Simulation summary

crystal  symmetry  method  ΔE(VB1–VB2) [eV]
K3Mg2SbO6  #12  r2SCAN  0.00
SrBi2O4  #166  r2SCAN+rVV10  0.00
AgGaIBr3  P1  r2SCAN+rVV10  0.04
K2TlRhCl8  #10  r2SCAN+rVV10  0.01
Cs4Ag2BiSb  #38  r2SCAN+rVV10  0.15
YSc3(BO3)4  #2  r2SCAN  0.03
LiPmSe2  #166  r2SCAN  0.14
IrAsP  #14  r2SCAN  0.00